[DFT (r2SCAN)] ZnRh2Si (space group P4/mmm, tetragonal): formation energy = -0.7 eV/atom
[DFT (r2SCAN)] Sr2Mg3InSn4 (space group P-4m2): states at the Fermi level per eV per atom of its element (Sr 4d) = 0.10, states at the Fermi level per eV per atom of its element (In 5s) = 0.20, states at the Fermi level per eV per atom of its element (In 5p) = 0.13, states at the Fermi level per eV per atom of its element (Sn 5s) = 0.041, states at the Fermi level per eV per atom of its element (Sn 5p) = 0.19
[DFT (LDA)] TiV2S5Te (space group P3m1, trigonal): density of states within about 0.2 eV of the Fermi level = 0.737 states/eV per atom, spin polarisation near the Fermi level = -15.94 %, largest spin moment on one atom = 0.602 μB
[r²SCAN+rVV10] Bi3Ga4As (space group R3m, rhombohedral): band centre from the Fermi level (filled shells, Bi 6p) = -3.03 eV, electrons per atom (filled shells, As 4s) = 1.5, band centre from the Fermi level (filled shells, As 4s) = -11.47 eV, electrons per atom (filled shells, As 4p) = 3.5, band centre from the Fermi level (filled shells, As 4p) = -3.58 eV
[DFT (r2SCAN)] orthorhombic calcium fluoride: lowest optical phonon at the zone centre (negative if imaginary) = 89.52 cm⁻¹
[DFT (r2SCAN)] AlInMg(100) slab (space group P4/nmm, tetragonal), 7.7 Å film: work function = 3.8 eV
[r²SCAN and r²SCAN+rVV10] Al2SbAs (space group I-42d, tetragonal) (remark: signs depend on the cell's orientation): electrons' part of the Pockels coefficient (r41) = 1.83 pm/V, electrons' part of the Pockels coefficient (r63) = 1.83 pm/V
[PBEsol, at the ground state's structure] AlSr3O4F (space group I4/mcm, tetragonal): estimated depth of Ce³⁺'s 5d level below the conduction band = 0.76 eV
[hybrid DFT (HSE06)] MgZnTe2 (space group Pmn21): lattice constant a = 4.440 Å, lattice constant b = 8.939 Å, lattice constant c = 6.301 Å, density = 4.580 g/cm³, mean distance to the nearest neighbour = 2.692 Å, shortest distance from Zn to its first shell of neighbours = 2.664 Å
[r²SCAN+rVV10] OsFr2Cl6 (space group Fm-3m, cubic): electron effective mass = 11.00 m_e
[DFT (PBEsol)] NbRhO4(010) slab (space group P2/c, monoclinic), 17.1 Å film: surface ionization energy = 6.3 eV
[GFN1-xTB (tight binding)] Al4PAs3 (space group Amm2): lowest optical phonon at the zone centre (negative if imaginary) = 48.27 cm⁻¹